Crystal & Symmetry & Theory & Remark & Result \\
\hline
C14H12ClN5 & #2 & DFT-HSE06 & - & theoretical smallest direct band-gap energy Eg,dir 4.24 eV; theoretical band-gap energy (incl. SOC) 4.19 eV \\
Y3CrSe6 & #58 & DFT-HSE06 & - & theoretical smallest direct band-gap energy Eg,dir 1.01 eV \\
Cs3RbPb5Po(CO3)4F4 & #160 & PBE0 & - & theoretical smallest direct band-gap energy Eg,dir 3.14 eV; volumetric mass density 5.56 g/cc \\
spinel ZnIn2O4 & #227 & DFT-HSE06 & - & theoretical smallest direct band-gap energy Eg,dir 2.97 eV \\
natrochalcite-type NaNi2Mo2O10H3 & - & DFT-HSE06 & - & theoretical smallest direct band-gap energy Eg,dir 4.44 eV \\
Mg2AsBr & R-3m & DFT-HSE06 & - & theoretical smallest direct band-gap energy Eg,dir 1.66 eV; volumetric mass density 3.69 g/cc \\
GeClF & #1 & DFT-HSE06 & - & theoretical smallest direct band-gap energy Eg,dir 5.22 eV; theoretical band-gap energy (incl. SOC) 5.12 eV \\
LuZn3P3 & P63/mmc & DFT-HSE06 & - & theoretical smallest direct band-gap energy Eg,dir 2.10 eV; theoretical band-gap energy (incl. SOC) 0.89 eV \\
Pb4Lu2O7 & #45 & r2SCANh & - & theoretical smallest direct band-gap energy Eg,dir 3.55 eV; theoretical band-gap energy (incl. SOC) 3.45 eV; volumetric mass density 8.78 g/cc; formation energy ΔEcp relative to the most competing phases 44 meV/atom \\
MgZrNi2Sb2 & #122 & DFT-HSE06 & - & theoretical smallest direct band-gap energy Eg,dir 0.41 eV; theoretical band-gap energy (incl. SOC) 0.40 eV; theoretical smallest same-k valence-to-conduction gap with SOC 0.40 eV \\
NaPuSnBr6 & #163 & DFT-HSE06 & - & theoretical smallest direct band-gap energy Eg,dir 2.90 eV \\
NdTaO4 & C2/c & DFT-HSE06 & 4f levels left out & theoretical smallest direct band-gap energy Eg,dir 5.87 eV \\